[r2SCAN with HSE06 band edges] crystalline MgTa electrode on HfSiO4, with 2 interfacial O atoms per nm² (remark: a learned potential made the glass; doubtful): p-type SBH = 4.96 eV
[r2SCAN+rVV10] Zr3Pb in P6_3/mmc, no. 194: volume = 22.6 Å3/atom
[r²SCAN] Au2S (aurous sulfide) in Pn-3m, no. 224: frequency ω of the strongest infrared-active mode = 96 cm^-1, band strength A of the most intense IR absorption = 5.01 km/mol, total integrated IR intensity = 7.37 km/mol, highest polar longitudinal optical phonon frequency = 399 cm^-1
[r²SCAN] YZnAl in Ima2, no. 46: ρλ product along the least favorable axis = 22.8 ×10⁻¹⁶ Ω m², transport spin polarization P_t = 22 %
[r²SCAN] MgZn6Ga2 in Immm: ρλ product along the least favorable axis = 10.6 ×10⁻¹⁶ Ω m²
[r²SCAN] SrMg2Au2Ge2 in R-3m: number of electrons in occupied 5d states per Au atom = 9.7, barycentre of the filled part of the Au 5d band referenced to the Fermi energy = -5.38 eV, number of electrons in occupied 4s states per Ge atom = 1.7, barycentre of the filled part of the Ge 4s band referenced to the Fermi energy = -8.53 eV, number of electrons in occupied 4p states per Ge atom = 3.7, barycentre of the filled part of the Ge 4p band referenced to the Fermi energy = -2.60 eV
[EAM (force field)] Co6CuNi5 in Immm, no. 71: G_VRH = 72.13 GPa, aggregate Young's modulus Y (VRH) = 190.4 GPa, Poisson's ratio from the Hill-averaged bulk and shear moduli = 0.320, polycrystalline P-wave velocity = 5.544 km/s, polycrystalline transverse sound velocity = 2.853 km/s, θ_D^el = 426.4 K
[r2SCAN+rVV10] CaIn2SnTe4 in P2/m, no. 10: compression modulus = 45 GPa
[HSE06] CuPN2 in I-42d, N 1s core level: binding energy E_B (E_VBM = 0) = 396.75 eV
[HSE06] K2Tl3InCl6 in C2/m, no. 12: calculated energy band gap = 3.06 eV
[r²SCAN] Mn3Pd in Pm-3n: compression modulus = 106 GPa
[r2SCAN with HSE06 band edges] Zr2Co contact on c-BN(001) (remark: this method failed its lab check): n-type SBH = 3.51 eV, p-type SBH = 2.28 eV
[r2SCAN + spin-orbit coupling] Ga4GeSb2Se in I-42m, no. 121, conduction electrons (remark: The undoped crystal's own electrons and holes change the coefficient by 10 μV/K or more up to 10¹⁸ per cm³ at 600 K and up to 10¹⁹ at 900 K, and the second set's often at heavier doping and lower temperature too. Those values hang on the gap, and on giving electrons and holes the same relaxation time. r2SCAN usually makes a gap too narrow. HSE06 gives these bands a gap of 0.58 eV): maximum PF/τ at 600 K with a Seebeck coefficient of at least 100 μV/K in magnitude = 11 ×10¹⁰ W/(m K² s), maximum PF/τ at 900 K with a Seebeck coefficient of at least 100 μV/K in magnitude = 25 ×10¹⁰ W/(m K² s)
[r2SCAN+U] KPuBr5 in C2/c: E_hull = 58 meV per atom, volumetric mass density = 4.10 g/cm^3
[r²SCAN] Pd4Ag3Sn2 in C2/m (remark: doubtful: it includes the strain energy of another functional's geometry): formation energy = -0.30 eV atom⁻¹
[r2SCAN+rVV10] RbAgGeF6 in P312, no. 149: net spin moment = 0.00 μB per atom
[r²SCAN] Cu(O2)(SeO3) in P2_1/c, no. 14: E_hull = 81 meV per atom, atomization energy per atom = 3.46 eV atom⁻¹, volumetric mass density = 4.06 g/cm^3
[r2SCAN+rVV10] amorphous As5Se68Te27 (remark: a learned potential made the glass): harmonic vibrational heat capacity per unit mass at 100 K = 0.208 J/g·K, harmonic vibrational heat capacity per unit mass at 150 K = 0.237 J/g·K, harmonic vibrational heat capacity per unit mass at 200 K = 0.251 J/g·K, harmonic vibrational heat capacity per unit mass at 250 K = 0.257 J/g·K, harmonic vibrational heat capacity per unit mass at 300 K = 0.261 J/g·K, harmonic vibrational heat capacity per unit mass at 400 K = 0.266 J/g·K
[r2SCAN+rVV10] Na2YNpSe4 in P2/m: E(VB) − E(VB−1) in the spin channel of the valence-band maximum = 0.32 eV
[PET-OMAD-S (machine-learned potential)] HgS in R3m: formation energy = -0.19 eV atom⁻¹ [measured: HgS (cinnabar (red), P3121): formation enthalpy = -13.9 kcal/mol]
[r²SCAN] LaAu in Pnma, no. 62: formation energy = -0.90 eV atom⁻¹
[PBEsol+D3] ordered CaAl0.5Ga1.5Te4 in Pm, no. 6 (remark: doubtful: it includes the strain energy of another functional's geometry): formation energy = -0.68 eV atom⁻¹
[HSE06 + spin-orbit coupling] K3AlO3 in C2/m, electrons: thermoelectric power at 900 K and a carrier density of 1e+18 cm⁻³ = -535 uV/K, thermoelectric power at 900 K and a carrier density of 1e+19 cm⁻³ = -338 uV/K, thermoelectric power at 900 K and a carrier density of 1e+20 cm⁻³ = -156 uV/K
[r2SCAN+rVV10] CsCuPSe3 in P21/c: number of electrons in occupied 5p states per Cs atom = 6.0, occupied Cs 5p band centre relative to the VBM = -8.43 eV, number of electrons in occupied 3d states per Cu atom = 9.8, occupied Cu 3d band centre relative to the VBM = -1.74 eV, number of electrons in occupied 3p states per P atom = 3.0, number of electrons in occupied 4p states per Se atom = 4.6
[r2SCAN+rVV10] La2YAs2 in P4/mbm, no. 127 (remark: metallic, and in good metals electrons carry most of the heat): Pugh's ratio B/G = 1.79, longitudinal speed of sound = 4.39 km/s, shear sound velocity = 2.48 km/s, Debye sound velocity v_D = 2.76 km/s, Debye temperature T_D = 273 K, minimum lattice thermal conductivity = 0.58 W/m-K
[HSE06] Hf3Fe2Ni in P4/mmm, no. 123, Pd on the Ni site (PdNi), 1 in 4: substitution energy E_sub = -0.62 eV
[r2SCAN+rVV10 with HSE06 band edges] WN(10-10) on top of ZnCl2(010) (remark: this method failed a lab check: a barrier's change between two metals on one substrate): n-type SBH = 2.45 eV, p-type SBH = 3.12 eV
[r2SCAN+rVV10] C11H11NO2 in P2_1, no. 4: VB1–VB2 splitting = 0.08 eV
[r2SCAN+rVV10] C6H4KNO3 in P2_1/c, no. 14: effective hole mass parallel to a = 9.4 mₑ, hole eff. mass (b direction) = 23 mₑ, out-of-plane hole effective mass (⊥ ab) = 33 mₑ
[r2SCAN with HSE06 band edges] orthorhombic copper cadmium germanium selenide, Cd on the Cu site (CdCu), in the growth that favours it most: E_form at the VBM (q = +1) = -0.10 eV, E_form at the VBM (q = 0) = 0.82 eV
[r²SCAN] AgAu5Ga2 in Immm, no. 71: compression modulus = 115 GPa
[r2SCAN with HSE06 band edges] PtSi3As2 in P1, no. 1, missing As atom (VAs), site 1a at 0.94 0.56 0.59, in the growth that favours it most (remark: further charges may be stable): E_form (E_F at midgap) = 2.52 eV